Fe2Co2Pd3Ni (P2/m) by EAM (force field) => conventional cell volume (8 atoms) 102.3 Å³, volume per atom 12.79 Å³
AgBiO2 (R-3m) by LAK => volume of the unit cell (hexagonal axes, 12 atoms) 228.8 Å³
molybdenum monocarbide (P6_3mc) by PET-MAD-S 1.6 (machine-learned potential) => unit cell volume (Z = 4) 96.13 Å³
PtGeSe (Pca21) by HSE06+D3 => unit-cell volume (12 atoms) 211.6 Å³
K2WAuF6 (Fm-3m) by DFT-PBEsol => unit cell volume (Z = 4) 954.3 Å³
CdZn2Te3 (C222) by PET-OMat-S (machine-learned potential) => unit cell volume 340.8 Å³, number of atoms in the cell 12
Cs2CaCd2Te4 (C2/m) by BEEF-vdW => volume of the unit cell 732.9 Å³, number of atoms in the cell 18, volume per atom 40.72 Å³
hexagonal lanthanum oxide by MACE-MPA-0 (machine-learned potential) => cell volume (Z = 1) 82.57 Å³, volume per atom 16.51 Å³
BiAuS2 (R-3m) by r2SCAN+rVV10 => unit-cell volume (hexagonal axes, 12 atoms) 256.7 Å³, volume per atom 21.39 Å³
Mo3Pd (Pm-3n) by DFT-r2SCAN => unit cell volume 122.9 Å³, number of atoms in the cell 8
Sr2FeCuO6 (Fm-3m) by CHGNet 0.3.0 (machine-learned potential) => cell volume 472.4 Å³, number of atoms in the cell 40
BaWO4 (P6222) by DFT-r2SCAN => unit cell volume 414.7 Å³, number of formula units Z 3
GaAl5P6 (P31m) by DFT-PBEsol => unit cell volume (Z = 1) 244.9 Å³
SrNi2C2 (Pm) by DFT-r2SCAN => unit cell volume 1066 Å³, number of formula units Z 16
aluminum monosulfide (P6_3/mmc) by optB86b-vdW => unit cell volume 174.7 Å³, number of formula units Z 4
orthorhombic perovskite lanthanum indate by MACE-MPA-0+D3(BJ) (machine-learned potential) => conventional cell volume (20 atoms) 282.6 Å³, volume per atom 14.13 Å³
Sc2Hf2Pd9Pt3 (I4/mmm) by DFT-r2SCAN => unit cell volume 505.2 Å³, number of atoms in the cell 32, volume per atom 15.79 Å³
ReOs (P-6m2) by DFT-r2SCAN => unit cell volume (Z = 1) 28.64 Å³
Ti3CN (P3m1) by DFT-r2SCAN => cell volume (5 atoms) 58.35 Å³
Co2IrO4 (Pbca) by r2SCAN+U => unit-cell volume (28 atoms) 312.5 Å³
YCo5 (P6/mmm) by DFT-PBEsol => cell volume V 78.80 Å³, number of formula units Z 1
Ca3Pd2As4 (C2/m) by DFT-r2SCAN => cell volume 373.9 Å³, number of formula units Z 2
ZrPtSi (Pnma) by PET-MAD-S 1.6 (machine-learned potential) => cell volume V (Z = 4) 196.6 Å³
Zn2Sn2BiP2As (C2) by PET-MAD-S 1.6 (machine-learned potential) => cell volume V 413.9 Å³, number of formula units Z 2, volume per atom 25.87 Å³
ZnGeTeO6 (P312) by DFT-r2SCAN => unit cell volume 97.02 Å³, number of atoms in the cell 9
NiPd (R-3m) by DFT-r2SCAN => cell volume (hexagonal axes) 78.84 Å³, number of formula units Z 3
Pb2FeCoO6 (Fm-3m) by DFT-PBEsol => unit-cell volume 440.1 Å³, number of formula units Z 4
Zr2NiSb (P2_1/m) by DFT-r2SCAN => volume of the unit cell (Z = 2) 158.5 Å³, volume per atom 19.81 Å³
La2RuAlO6 (P4/mmm) by DFT-PBEsol => conventional cell volume (10 atoms) 114.2 Å³
Sn2SiGeO8 (Immm) by DFT-r2SCAN => cell volume V 246.1 Å³, number of atoms in the cell 24
Al4P2AsSb (P3m1) by PBEsol+D3 => volume of the unit cell 182.2 Å³, number of formula units Z 1
CaVO3 (P4mm) by r2SCAN+U => unit cell volume 57.00 Å³, number of formula units Z 1